DFT results

(100)-oriented monoclinic AlCl4Li surface [P2_1/c], terminated by Cl over Li / r²SCAN / outward relaxation of surface Cl atoms relative to the slab center 0.02 Å
BeGeN2 [I-42d], Ge on Be's site / r²SCAN with HSE06 band edges (remark: further charges may be stable) / (2+/0) charge transition level above the VBM 3.64 eV / (2+/0) charge transition level below the CBM 0.82 eV
tetragonal Hf2In4Zr [P4/mbm] / PET-MAD-S 1.6 (machine-learned potential) / enthalpy of formation -0.17 eV per atom
monoclinic AgAlS4Ti [C2] / rSCAN (remark: doubtful: it includes the strain energy of another functional's geometry) / enthalpy of formation -1.05 eV per atom
rhombohedral F6KP [R-3], +1.8% shear deformation between [0001] and [11-20] / r²SCAN (remark: doubtful: the cell may not be fully relaxed) / computed direct gap Eg,dir 8.591 eV
DyPdGa2 [Cmcm] / r²SCAN / atomic volume 18.2 Å³ per atom
Mg2Cd5Se2Te5 [R3m] / SevenNet-0 (machine-learned potential) (remark: without LO-TO splitting) / ω_max(Γ) 267 1/cm
monoclinic CSc4Si2 [C2/m] / r²SCAN / DOS at the Fermi level 0.42 per eV per atom
monoclinic MnS7Sb4 [C2/m] / r²SCAN+rVV10 / DOS-weighted average of E − E_VBM over occupied S 3p states -3.27 eV
zinc-blende BrCu / r²SCAN / Raman shift of the strongest line 132 1/cm / percentage share of the strongest Raman line in the spectrum's area 100 / absolute Raman efficiency of the dominant peak 1400 ×10⁻⁹ per cm per sr / total Raman scattering efficiency 1400 ×10⁻⁹ per cm per sr / average electronic contribution to the dielectric constant 5.08 [measured: electronic permittivity = 4.08 (square of refractive index)]
In3P2 [R-3m] / GGA-PBEsol / frequency of the lowest Γ-point optical mode (negative values denote imaginary frequencies) 67.83 1/cm
tetragonal Al2CoMoNi2 [I4/mmm] / GGA-PBEsol / atomic volume 11.9 Å³ per atom
rhombohedral F3NO4Sn3 [R3], at 10 GPa / HSE06 (remark: doubtful: two programs disagree under PBEsol) / computed bandgap 1.66 eV
tetragonal Ga3Mg2Sc [P4/mmm] / r²SCAN / ε2 at 3 eV excluding the intraband (Drude) term 18 / ε2 at 5 eV excluding the intraband (Drude) term 3.3
orthorhombic Bi2SSe2 [Immm] / r²SCAN+rVV10 shifted to the HSE06 gap / computed absorption threshold measured from the band-gap energy 0.08 eV / direct absorption onset at α = 10 μm⁻¹ 1.16 eV / direct optical absorption coefficient α at λ = 589 nm 42 per μm / maximum theoretical PV efficiency for a 0.5-micrometer-thick absorber (direct absorption only) 24.6 %
trigonal H6PrY3 [P-3m1] / r²SCANh (remark: the crystal is unstable) / ΔE for H2 release 2.40 eV per molecule
Sr2IrPt3Al4 [P-4m2] / r²SCAN / shortest Ir–Al bond length 2.50 Å / shortest Pt–Al bond length 2.50 Å / shortest Sr–Al bond length 3.31 Å
triclinic GeO3Sr [P-1], O interstitial (O(i)) / r²SCAN with HSE06 band edges / (+/0) charge transition level above the VBM 1.17 eV / donor ionization energy (+/0) 4.08 eV / (0/2−) charge transition level above the VBM 2.64 eV / (0/2−) charge transition level below the CBM 2.61 eV
tetragonal BaLaPtSr2 [P4/mmm] / r²SCAN / shortest La–Pt bond length 2.83 Å / shortest Sr–Pt bond length 3.11 Å / shortest Ba–Sr bond length 4.21 Å
FeSi-type RuSi [P2_13], Ru vacancy (V(Ru)) / r²SCAN with HSE06 band edges / acceptor ionization energy (0/−) 0.01 eV / (0/−) charge transition level below the CBM 0.73 eV / (−/2−) charge transition level above the VBM 0.04 eV / (−/2−) charge transition level below the CBM 0.70 eV
monoclinic HfMgNa2Te4 [P2/m] / HISS / atomic volume 28.9 Å³ per atom
ZrN(100) (Fm-3m) on a SrO(100) (Fm-3m) substrate / r²SCAN+rVV10 / shortest nearest-neighbor distance across the interface 2.12 Å / interface dipole (ID) 1.51 eV
BiAl0.25Lu0.75O3/PbHfO3 on BaSnO3(001) / a dielectric-dependent hybrid+SOC / valence band offset Ev(first layer) − Ev(second layer) -0.224 eV / computed band gap Eg of the first layer 3.457 eV / computed band gap Eg of the second layer 3.327 eV
triclinic C17H10BrNO3 [P-1] / r²SCAN+rVV10 / hull distance 320 meV atom⁻¹ / cohesive energy per atom 5.38 eV per atom / crystal density 1.82 g/cc